{"compound": "Co1 F6 Sn1", "space_group": "R-3", "system": "for T = 300 K", "method": "r²SCAN+U", "lattice thermal conductivity (a) [W/(m K)]": 4.8, "lattice thermal conductivity (b) [W/(m K)]": 4.8, "lattice thermal conductivity (c) [W/(m K)]": 6.9}
{"compound": "Pt1 Rh8", "space_group": "I4/mmm", "method": "DFT-r2SCAN", "formation energy [eV/atom]": -0.01}